Ti2Co12P7 (space group P-6)
functional: DFT (r2SCAN)
electrons per atom (filled shells, Ti 3d): 3.0
band centre from the Fermi level (filled shells, Ti 3d): -2.45 eV
electrons per atom (filled shells, Co 3d): 7.9
band centre from the Fermi level (filled shells, Co 3d): -2.42 eV
electrons per atom (filled shells, P 3p): 3.7
band centre from the Fermi level (filled shells, P 3p): -5.80 eV